Simulation summary

Calculations on Mn3Rh4Sn [I4/mmm] with r2SCAN yield an imaginary dielectric function ε2 (interband only) at 0.5 eV of 30, an imaginary dielectric function ε2 (interband only) at 0.75 eV of 24, an imaginary dielectric function ε2 (interband only) at 1 eV of 26, an imaginary dielectric function ε2 (interband only) at 1.25 eV of 27, an imaginary dielectric function ε2 (interband only) at 1.5 eV of 26 and an imaginary dielectric function ε2 (interband only) at 2 eV of 19.
With r2SCAN, we obtain for orthorhombic Mg5Zn3 [Cmmm] an imaginary dielectric function ε2 (interband only) at 3 eV of 5.2 and an imaginary dielectric function ε2 (interband only) at 5 eV of 0.95.
Calculations on monoclinic Ba2Pd6InBi [C2/m] with r2SCAN yield an imaginary dielectric function ε2 (interband only) at 3 eV of 8.7 and an imaginary dielectric function ε2 (interband only) at 5 eV of 4.3.
Calculations on orthorhombic Tm2AlSi2 [Immm] with r2SCAN yield an imaginary dielectric function ε2 (interband only) at 0.5 eV of 23, an imaginary dielectric function ε2 (interband only) at 0.75 eV of 17, an imaginary dielectric function ε2 (interband only) at 1 eV of 16, an imaginary dielectric function ε2 (interband only) at 1.25 eV of 16, an imaginary dielectric function ε2 (interband only) at 1.5 eV of 21 and an imaginary dielectric function ε2 (interband only) at 2 eV of 20.